Simulation summary

* Ba3Au4As4 (space group C2/m): r2SCAN+rVV10 N(E_F) with SOC 0.16 per eV per atom
* CsKBiO3 (space group C2/c): r²SCAN N(E_F) with SOC 0.18 per eV per atom
* Zr3TiSb2As2 (space group P3m1): r²SCAN N(E_F) with SOC 0.31 per eV per atom
* Tl3Ce2SnS6 (space group C2/m): r2SCAN+rVV10 N(E_F) with SOC 0.89 per eV per atom
* AgAu5Ga2 (space group Immm): r²SCAN N(E_F) with SOC 0.31 per eV per atom
* HfTiRh (space group P4/nmm): r²SCAN N(E_F) with SOC 0.54 per eV per atom, cohesive energy with SOC 5.94 eV atom⁻¹
* ScPt6Cu5 (space group P2/m): r²SCAN N(E_F) with SOC 0.41 per eV per atom, cohesive energy with SOC 4.94 eV atom⁻¹
* Au2AlSn (space group R-3m): r²SCAN N(E_F) with SOC 0.33 per eV per atom